First-principles data

- CdHg₃S₂Se₂ in #156: Stillinger-Weber (force field) unit-cell volume 211.7 Å³, number of atoms in the cell 8, volume per atom 26.46 Å³
- AgPdSn in #166: r²SCAN unit cell volume (hexagonal axes, Z = 6) 366.4 Å³, volume per atom 20.36 Å³
- AgAsSe₂ in #166: r²SCAN conventional cell volume (hexagonal axes, Z = 3) 257.4 Å³
- MoTlF₆ in #148: PET-OMat-S (machine-learned potential) unit cell volume (hexagonal axes, Z = 3) 583.5 Å³
- WCo₅ in #65: GGA-PBEsol volume of the unit cell (12 atoms) 130.8 Å³
- B20 MnSi: PET-OMat-S (machine-learned potential) unit-cell volume (8 atoms) 92.44 Å³
- YAuOTe in #67: HSE conventional cell volume (16 atoms) 333.9 Å³
- InGaN2 in P3m1: LDA unit cell volume 52.89 Å³, number of atoms in the cell 4
- Fe2In2Cr7S16 in Pm: r²SCAN volume of the conventional unit cell (Z = 1) 518.7 Å³
- Sr₂ZrPbO₆ in #6: r2SCANh volume of the unit cell (10 atoms) 189.0 Å³
- SnPt₄S₃Se₇ in #156: HSE06+D3 unit cell volume 316.1 Å³, number of atoms in the cell 15
- Zr₅Pb₃ in #193: PBE+D3 volume of the conventional unit cell (Z = 2) 367.5 Å³
- PdGe in #166: PET-OMAD-S (machine-learned potential) volume of the unit cell (hexagonal axes, Z = 6) 204.3 Å³
- MgNpRuO₆ in #4: r²SCAN volume of the unit cell 432.4 Å³, number of formula units Z 4
- Li₂MgCl₄ in #65: PET-OMat-S (machine-learned potential) unit cell volume 280.4 Å³, number of atoms in the cell 14
- CuBiO3 in R-3c: GGA-PBE cell volume V (hexagonal axes, Z = 6) 410.6 Å³
- MgHg₂O₃ in #71: GGA-PBEsol unit cell volume (12 atoms) 154.2 Å³
- Mg₂GeSeBrCl₃ in #156: r²SCAN cell volume 206.6 Å³, number of formula units Z 1, volume per atom 25.83 Å³
- Ba₃WN₄ in #61: r²SCAN cell volume V (64 atoms) 1388 Å³, volume per atom 21.68 Å³
- vulcanite CuTe in Pmmn: r2SCAN+rVV10 volume of the conventional unit cell 90.84 Å³, number of formula units Z 2
- R8 Si: GGA-PBEsol volume of the conventional unit cell (hexagonal axes, 24 atoms) 426.2 Å³, volume per atom 17.76 Å³
- Hf₃Zr₃RuIn₂ in #189: r²SCAN cell volume 195.1 Å³, number of atoms in the cell 9
- TiCo4Cu3 in I4/mmm: SOGGA unit cell volume 178.4 Å³, number of atoms in the cell 16
- ScTaTi2P2 in I4mm: PET-MAD-S 1.6 (machine-learned potential) cell volume 185.6 Å³, number of atoms in the cell 12